r²SCAN run on LaFe2B2 (I4/mmm) finished: orbital-resolved DOS at E_F for La 5d (eV⁻¹ per La atom) = 0.45, orbital-resolved DOS at E_F for La 4f (eV⁻¹ per La atom) = 0.047, orbital-resolved DOS at E_F for Fe 3d (eV⁻¹ per Fe atom) = 0.77, orbital-resolved DOS at E_F for B 2p (eV⁻¹ per B atom) = 0.070
r²SCAN run on Nb1 Ta4 Ti2 (P1̄, #2) finished: orbital-resolved DOS at E_F for Ti 3d (eV⁻¹ per Ti atom) = 1.45, orbital-resolved DOS at E_F for Ta 5d (eV⁻¹ per Ta atom) = 0.92, orbital-resolved DOS at E_F for Nb 4d (eV⁻¹ per Nb atom) = 1.05
r²SCAN run on Au1 Ca1 Sc1 Se3 (P2₁/m, #11) finished: orbital-resolved DOS at E_F for Ca 3d (eV⁻¹ per Ca atom) = 0.017, orbital-resolved DOS at E_F for Au 5d (eV⁻¹ per Au atom) = 0.027, orbital-resolved DOS at E_F for Sc 3d (eV⁻¹ per Sc atom) = 0.020, orbital-resolved DOS at E_F for Se 4p (eV⁻¹ per Se atom) = 0.031
r²SCAN run on C1 Fe6 Zn2 (P4/mmm, #123) finished: orbital-resolved DOS at E_F for Fe 3d (eV⁻¹ per Fe atom) = 0.70, orbital-resolved DOS at E_F for Zn 3d (eV⁻¹ per Zn atom) = 0.015, orbital-resolved DOS at E_F for C 2p (eV⁻¹ per C atom) = 0.29